Task: estimate the r2SCAN+D4 result for MoO3·H2O (space group C2, no. 5).
Answer: cell volume V 295.1 Å³ and number of formula units Z 4

Q: What does HISS give for MoTiC (space group R-3m, no. 166)?
A: The cell volume V (hexagonal axes) is 222.2 Å³ and the number of formula units Z is 6.

Q: What does HSE06 give for Ba2Mn2AlIn5 (space group I4/mmm) (remark: not the ground state; doubtful)?
A: The cell volume V is 556.9 Å³ and the number of formula units Z is 2.

Task: estimate the SevenNet-l3i5 (machine-learned potential) result for Pb2Zn5S6Se (space group R3m).
Answer: cell volume V (hexagonal axes, Z = 3) 1010 Å³

Q: What does r²SCAN give for Ga6BN2As5 (space group Cm, no. 8)?
A: The cell volume V is 498.5 Å³ and the number of atoms in the cell is 28.

Q: What does GGA-PBE give for TiHfSe4 (space group Pc, no. 7)?
A: The cell volume V is 263.4 Å³ and the number of formula units Z is 2.

Task: estimate the revTPSS result for nickel sulphide (space group Fm-3m, no. 225).
Answer: cell volume V 102.9 Å³ and number of formula units Z 4

Task: estimate the r2SCAN+rVV10 result for RuV2Ti2 (space group R-3m, no. 166).
Answer: cell volume V (hexagonal axes) 214.4 Å³ and number of atoms in the cell 15

Task: estimate the r2SCAN+U result for double perovskite Sc2MnNiO6.
Answer: cell volume V 197.2 Å³ and number of formula units Z 2

Q: What does MACE-MPA-0 (machine-learned potential) give for Pt2CoRuSi8 (space group P4mm, no. 99)?
A: The cell volume V (12 atoms) is 182.6 Å³ and the volume per atom is 15.22 Å³.

Task: estimate the r2SCAN+rVV10 result for Li2Rb2P2Se6 (space group C2/m, no. 12).
Answer: cell volume V 684.5 Å³ and number of atoms in the cell 24

Q: What does GGA-PBEsol give for LaBa3S4 (space group P2/c, no. 13)?
A: The cell volume V is 470.4 Å³, the number of formula units Z is 2 and the volume per atom is 29.40 Å³.